Calculations on Y₄Mg₃Al (R-3m) with r2SCAN yield a nearest neighbours (Y–Al) of 3.16 Å and a nearest neighbours (Y–Mg) of 3.19 Å.

With r2SCAN, we obtain for the (100) surface of LaIr2Ge2 (P4/nmm) a work function of 4.02 eV.

Calculations on p-type conduction in Cs₄CaMg₃F₁₂ (R-3m) with HSE06+SOC (remark: The holes are so heavy that they may hop rather than move in bands, which the calculation assumes) yield a highest power factor over relaxation time (300 K) of 6.7 ×10¹⁰ W/(m K² s), a highest power factor over relaxation time (600 K) of 6.9 ×10¹⁰ W/(m K² s) and a highest power factor over relaxation time (900 K) of 6.7 ×10¹⁰ W/(m K² s).

Calculations on RbCeTe₂ (R-3m) with r2SCAN+rVV10 yield a nearest neighbours (Ce–Te) of 3.21 Å and a nearest neighbours (Rb–Te) of 3.65 Å.